Calculated properties

Rh3IrZn4 in P4/mmm was studied in DFT-r2SCAN, where its cell volume per atom equals 13 Å3/atom.
Within r²SCAN+SOC, In2LuAlS6 in R3 is found to have a CBM effective mass of 0.26 m_0.